Computed values

crystal; symmetry; method; result
Sr2PdGe2O7; C2/c, monoclinic; r2SCAN; "volume of the conventional unit cell 689.3 Å³; number of formula units Z 4; volume per atom 14.36 Å³"
Tb6Zr6N11; C2/m, monoclinic; r2SCAN; "volume of the conventional unit cell 1289 Å³; number of formula units Z 4"